Computed values

1. filled skutterudite Pt4BaGe12: r2SCAN+rVV10 mass density 9.07 g cm⁻³, decomposition energy ΔE_d (compound minus competing phases) 7 meV atom⁻¹, cohesive energy of the solid 4.82 eV/atom, DOS at E_F 0.50 per eV per atom
2. a-B-Al-Si-Ti-O (cation ratio B:Al:Si:Ti = 37:29:25:9): r2SCAN+rVV10 (remark: a learned potential made the glass) ρ 2.377 g cm⁻³, Young's modulus E 62.714 GPa, ⟨CN_cation⟩ 3.860, bond length averaged over all bonds 1.638 angstrom, formation energy per atom -2.878 eV/atom
3. ordered In0.4Al0.6Sb (space group R-3m): r2SCAN mass density 6.004 g cm⁻³, mean nearest-neighbour distance 2.890 angstrom, lattice parameter along the a axis 4.147 angstrom, c-axis lattice parameter 51.23 angstrom, avg. NN distance at the Sb site (6 neighbors) 2.944 angstrom
4. VLa2Te5 (space group Pm): r2SCAN+rVV10 mass density 6.57 g cm⁻³, decomposition energy ΔE_d (compound minus competing phases) 74 meV atom⁻¹, cohesive energy of the solid 4.55 eV/atom, DOS at E_F 0.30 per eV per atom
5. U2SbTe (space group R-3m): r2SCAN+rVV10 mass density 9.84 g cm⁻³, decomposition energy ΔE_d (compound minus competing phases) 10 meV atom⁻¹, cohesive energy of the solid 5.11 eV/atom, DOS at E_F 0.70 per eV per atom
6. Cr3O5 (space group C2/c): r2SCAN+U mass density 4.96 g cm⁻³, decomposition energy ΔE_d (compound minus competing phases) 11 meV atom⁻¹, DOS at E_F 0.14 per eV per atom
7. WMnYRbO6 (space group P21): r2SCAN+U mass density 5.97 g cm⁻³, decomposition energy ΔE_d (compound minus competing phases) 27 meV atom⁻¹
8. Al2InSb3 (space group P-4m2): r2SCAN+rVV10 mass density 4.78 g cm⁻³, decomposition energy ΔE_d (compound minus competing phases) 9 meV atom⁻¹, cohesive energy of the solid 3.30 eV/atom